{"formula": "YNbNi10", "sg": "Pmmm", "xc": "r2SCAN", "resistivity times mean free path along worst axis [×10⁻¹⁶ Ω m²]": 19.3, "spin polarisation of current [%]": 1}
{"formula": "BaSrHfSnO6", "sg": "No. 216", "case": "(110) surface, terminated by a half layer of O over BaSrHfSnO2, from the bulk band edges", "xc": "HSE06", "surface electron affinity [eV]": 1.52}
{"formula": "La12Si5Bi", "sg": "No. 71", "xc": "r2SCAN", "electrons per atom (filled shells, Bi 6s)": 1.6, "band centre from the Fermi level (filled shells, Bi 6s) [eV]": -10.93, "electrons per atom (filled shells, Bi 6p)": 3.7, "band centre from the Fermi level (filled shells, Bi 6p) [eV]": -2.54}
{"formula": "Zr3SnO8", "sg": "No. 215", "xc": "r2SCAN", "electronic permittivity": 5.00, "lowest optical vibration at Γ [cm⁻¹]": 116, "highest vibration at Γ, with the longitudinal shift [cm⁻¹]": 728, "mean frequency of the polar vibrations [cm⁻¹]": 155}
{"formula": "Bi2GaTaO7", "sg": "No. 74", "xc": "r2SCAN with spin–orbit coupling", "r2SCAN gap with the coupling [eV]": 1.96}
{"formula": "In4GaP2As3", "sg": "No. 1", "case": "neutral Ga-on-P antisite (next to 2 Ga and 2 In), 30-site supercell", "xc": "PBEsol", "theoretical gap between filled and empty levels [eV]": 0.000}
{"formula": "CaMg2Ag", "sg": "No. 63", "xc": "r2SCAN", "width of hyperbolic range [eV]": 0.00, "mean interband ε2 from 800 to 2500 nm": 35}
{"formula": "CaPdPtGa2", "sg": "No. 119", "xc": "PET-OMat-S (machine-learned potential)", "volume [Å³/atom]": 19.1}
{"formula": "CoSeO4·H2O", "sg": "No. 15", "xc": "r2SCAN+U and HSE06", "static dielectric constant": 6.5}
{"formula": "CoIrSi", "sg": "No. 62", "xc": "r2SCAN with spin–orbit coupling", "orbital moments (spins along b, Ir) [μB]": 0.004}
{"formula": "Nb2CrPt9", "sg": "No. 123", "xc": "r2SCAN with spin–orbit coupling", "spin magnetisation [T]": 0.26}
{"formula": "Mg2Hg2S3Se", "sg": "No. 156", "xc": "PBEsol", "lowest optical phonon at the zone centre (negative if imaginary) [cm⁻¹]": 21.08}
{"formula": "Mn3FeGe2", "sg": "No. 72", "case": "(010) surface", "xc": "RPBE", "adsorption energy of H by RPBE [eV]": 0.27, "adsorption energy of OH by RPBE [eV]": -0.23, "adsorption energy of H less that of OH by RPBE [eV]": 0.51}
{"formula": "Fr3NbF8", "sg": "No. 121", "xc": "HSE06", "theoretical least direct gap [eV]": 6.12, "theoretical band gap with spin-orbit coupling [eV]": 6.01, "theoretical least direct gap with spin-orbit coupling [eV]": 6.01}
{"formula": "YSbO2S", "sg": "No. 156", "xc": "PBEsol", "static dielectric constant": 41.9}
{"formula": "bixbyite In2O3", "sg": "No. 206", "case": "interstitial Cu", "xc": "DD-RSH-CAM", "transition level above valence band (+3/+2) [eV]": 0.36, "transition level below conduction band (+3/+2) [eV]": 3.33, "transition level above valence band (+2/+1) [eV]": 3.11, "transition level below conduction band (+2/+1) [eV]": 0.59, "transition level above valence band (+1/0) [eV]": 3.67, "transition level below conduction band (+1/0) [eV]": 0.03}